TlSe-type InGaSe2 | r2SCAN+rVV10 | Se 4p orbital occupancy per atom 4.4 | occupied Se 4p band center relative to the Fermi level -3.31 eV
Y3Os in Pnma, orthorhombic | DFT-r2SCAN | Y 4d orbital occupancy per atom 2.0 | occupied Y 4d band center relative to the Fermi level -1.71 eV | Os 5d orbital occupancy per atom 7.3 | occupied Os 5d band center relative to the Fermi level -2.09 eV
CsRb3Cr2O8 in P-3m1, trigonal | DFT-r2SCAN | O 2p orbital occupancy per atom 4.8 | DOS-weighted average of E − E_VBM over occupied O 2p states -1.60 eV
KAu4Sn6 in Fddd, orthorhombic | DFT-r2SCAN | Sn 5p orbital occupancy per atom 2.6 | occupied Sn 5p band center relative to the Fermi level -3.31 eV
TlMgAlCl6 in P312, trigonal | r2SCAN+rVV10 | Tl 6s orbital occupancy per atom 2.0 | DOS-weighted average of E − E_VBM over occupied Tl 6s states -2.66 eV | Tl 6p orbital occupancy per atom 0.7 | Al 3p orbital occupancy per atom 1.6 | Cl 3p orbital occupancy per atom 5.5 | DOS-weighted average of E − E_VBM over occupied Cl 3p states -2.02 eV
Cu6InGe in P-6m2, hexagonal | DFT-r2SCAN | Ge 4s orbital occupancy per atom 1.6 | occupied Ge 4s band center relative to the Fermi level -8.78 eV | Ge 4p orbital occupancy per atom 3.3 | occupied Ge 4p band center relative to the Fermi level -4.04 eV
Zr2Nb3Ge4 in P21/c, monoclinic | DFT-r2SCAN | Ge 4p orbital occupancy per atom 2.9 | occupied Ge 4p band center relative to the Fermi level -3.80 eV
MgHfO3 in R3c, rhombohedral | DFT-r2SCAN | Hf 5d orbital occupancy per atom 1.7 | DOS-weighted average of E − E_VBM over occupied Hf 5d states -2.81 eV | O 2p orbital occupancy per atom 5.1 | DOS-weighted average of E − E_VBM over occupied O 2p states -1.69 eV